Calculated properties

VNi6Ir (Amm2) by r²SCAN with spin–orbit coupling → MAE/V 0.36 MJ/m³, magneto-crystalline anisotropy energy E$_{MCA}$ 0.029 meV per magnetic atom, magnetic anisotropy field H$_K$ 2.3 T, dimensionless magnetic hardness (κ) 1.71, theoretical maximum energy product 31 kJ/m³, spin contribution to the magnetization 0.39 T
Au2CuSbSe4 (I-42m), at 0.5 GPa by DFT-PBEsol → lowest zone-center optical phonon frequency (negative if imaginary) 24.17 1/cm
CeMnNiGe$_2$ (I-4m2, #119) by MACE-MPA-0 (machine-learned potential) → formation energy from the elements -0.55 eV atom⁻¹
Sc$_3$Hf (Imm2, #44) by DFT-r2SCAN → product of resistivity and electron mean free path along the least favourable axis 24.1 ×10⁻¹⁶ Ω m², current spin polarization 3 %
Cu$_2$MgGeTe$_4$ (I-42m, #121), antisite Cu on the Mg sublattice (CuMg), in the growth that favours it most by r²SCAN+rVV10 with HSE06 band edges → defect formation enthalpy with the Fermi energy at midgap -0.02 eV
Zr$_2$ON$_2$ (P1, #1), missing O atom (VO), site 1a at 0.52 0.06 0.84, in the growth that favours it most by r²SCAN with HSE06 band edges (remark: further charges may be stable) → defect formation enthalpy with the Fermi energy at midgap 1.40 eV
CH3NH3AsO2·H2O (P21), (100) surface, ending in half a plane of H over half a plane of H, C (out of CN), N (out of CN), half a plane of H, half a plane of H and O by r²SCAN+rVV10 → average surface stress (f$_{xx}$ + f$_{yy}$)/2 (positive in tension) 0.0 N/m
Ba$_2$GeSb$_4$S$_{10}$ (P4$_2$/mbc, #135), Sn incorporated on the Sb sublattice (SnSb), site 8h at 0.13 0.41 0 by r²SCAN+rVV10 with HSE06 band edges (remark: further charges may be stable) → number of unpaired electrons in the 0 charge state 1, number of unpaired electrons in the -1 charge state 0.00